crystal, symmetry, method, result
Tl4InS3, I4/m, r2SCAN+rVV10, unit cell volume (Z = 4) 854.1 Å³; volume per atom 26.69 Å³
Pd2NiF6, Cmce, PBE+U, unit cell volume 509.4 Å³; number of atoms in the cell 36
MgCdS2O8, Amm2, MACE-MPA-0 (machine-learned potential), volume of the unit cell 299.5 Å³; number of formula units Z 2
Rb2ScSbTe4, P2/m, LDA, unit-cell volume 265.9 Å³; number of formula units Z 1
Hf3ZrZn2N2, Cm, HSE06, cell volume V 251.6 Å³; number of atoms in the cell 16
RbY2TlSe4, P-6m2, MS2, cell volume V 236.5 Å³; number of formula units Z 1
InGa3Al3As7, R3m, HSE06, unit cell volume (hexagonal axes) 995.2 Å³; number of atoms in the cell 42
SrHfO3, R-3, SevenNet-l3i5 (machine-learned potential), cell volume (hexagonal axes) 452.8 Å³; number of formula units Z 6; volume per atom 15.09 Å³
As2SSe2, C2/m, rev-vdW-DF2, conventional cell volume 222.5 Å³; number of formula units Z 2; volume per atom 22.25 Å³
MnFeCo2, P4/mmm, r2SCAN, volume of the conventional unit cell 45.88 Å³; number of formula units Z 1
HgSnAs2, Fdd2, SevenNet-0 (machine-learned potential), conventional cell volume 962.6 Å³; number of formula units Z 8
Ti3Cu2, I4/mmm, EAM (force field), cell volume V (10 atoms) 154.4 Å³